Calculated properties

NiEuO₂ in P4/mmm, #123 was studied in r2SCAN, where its unit-cell volume (4 atoms) equals 49.00 Å³. AlTi₈C₄ in P6₃/mmc, #194 was studied in r2SCAN, where its unit cell volume (Z = 2) equals 348.4 Å³. SnGe2SeTe2 in Cm was studied in PET-OMAD-S (machine-learned potential), where its cell volume equals 314.9 Å³, its number of atoms in the cell equals 12 and its volume per atom equals 26.24 Å³. Bi15GaV16O64 in I-4m2 was studied in r2SCAN, where its unit-cell volume (Z = 2) equals 2705 Å³ and its volume per atom equals 14.09 Å³. Within revTPSS, Li4OBr2 in I4/mmm is found to have a conventional cell volume of 202.4 Å³, a number of atoms in the cell of 14 and a volume per atom of 14.46 Å³. Al₃PAs₂ in P3m1, #156 was studied in PBEsol, where its unit cell volume (6 atoms) equals 132.4 Å³. Sn₃Ba₄Ge₉ in Cm, #8 was studied in PBEsol, where its conventional cell volume equals 806.0 Å³ and its number of formula units Z equals 2. ZnCs₄AsP in R3m, #160 was studied in r2SCAN, where its unit cell volume (hexagonal axes, 21 atoms) equals 935.7 Å³. CaY4Pt5 in P4/mmm was studied in PET-OMAD-S (machine-learned potential), where its unit cell volume (10 atoms) equals 205.7 Å³. Within r2SCAN, PuLiClF₄ in C2/m, #12 is found to have a unit cell volume of 476.0 Å³ and a number of formula units Z of 4. CuY₂O₄ in I4/mmm, #139 was studied in SevenNet-l3i5 (machine-learned potential), where its unit cell volume (14 atoms) equals 177.5 Å³. GeSn2N4 in P21/m was studied in PBEsol, where its conventional cell volume equals 212.3 Å³, its number of formula units Z equals 2 and its volume per atom equals 15.16 Å³. Ni₂CoLa₈ in Pbcm, #57 was studied in r2SCAN, where its unit cell volume equals 1300 Å³ and its number of atoms in the cell equals 44. Within r2SCAN, Ir₄ScGe₂ in P4₂/mnm, #136 is found to have a volume of the conventional unit cell (Z = 2) of 223.9 Å³ and a volume per atom of 15.99 Å³. Within PBE, VZrN₂ in Pmm2, #25 is found to have a cell volume V of 42.37 Å³ and a number of atoms in the cell of 4. Ta₂InLiN₄ in F222, #22 was studied in PBE, where its volume of the unit cell (32 atoms) equals 346.5 Å³.